According to r²SCAN+U, vanadium(IV) oxide (VO2) (No. 9) has an effective DOS Nv (T = 300 K) of 1.7e+20 cm^-3, a VB1–VB2 splitting in the spin channel of the VBM of 0.00 eV and an energy distance to the opposite-spin VBM of 1.68 eV.
According to r²SCAN+rVV10, Fm-3m NiSi2(110) on Fm-3m MgS(100) (remark: this method failed a lab check: work of separation) has a work per unit area to separate the interface into two free surfaces of 0.56 J/m².
At the r²SCAN+rVV10 with HSE06 band edges level, a BaSb2O6(10-11) [P-31m]/LaAlO3(11-20) [R-3c] junction shows a VBO (BaSb2O6 relative to LaAlO3) of -0.792 eV and a CBO (BaSb2O6 relative to LaAlO3) of -1.17 eV.
According to r²SCAN+rVV10, WMo3Se4S4 (No. 156) has a W phonon band center of 174 cm⁻¹, a Mo phonon band center of 238 cm⁻¹, a Se phonon band center of 201 cm⁻¹ and a S phonon band center of 311 cm⁻¹.
According to r2SCAN, YPtGe2 (Cmcm) has an ε″ (interband, 3 eV) of 13 and an ε″ (interband, 5 eV) of 8.4.
At the r²SCAN+rVV10 level, C11H8Cl2N2OS (No. 2) shows a shortest H–N bond length of 1.04 angstrom, a shortest C–H bond length of 1.08 angstrom, a shortest C–O bond length of 1.22 angstrom, a shortest C–N bond length of 1.32 angstrom, a first-neighbor distance r(C–C) of 1.36 angstrom and a shortest C–S bond length of 1.72 angstrom.
According to r²SCAN+U, ferrous orthotitanate (Fe2TiO4) (No. 15) has a Fe RMS displacement per axis at 0 K of 0.045 angstrom, a Ti RMS displacement per axis at 0 K of 0.042 angstrom and an O RMS displacement per axis at 0 K of 0.055 angstrom.
According to r²SCAN+U, Rb2Ni(H2P2O7)2·2H2O (No. 2) (calculated at 300 K) has a cubic anharmonic force as a percentage of the harmonic force at classical thermal displacements of 16.